DFT results

Formula  System  Theory  Remark  U_eff (q = 0) [eV]  U_eff (q = -1) [eV]  U_eff (q = -2) [eV]
amorphous Zr2Al2O7  interstitial N, mean over sites  HSE06  this method failed its lab check; a learned potential made the glass  0.22  0.93  -0.73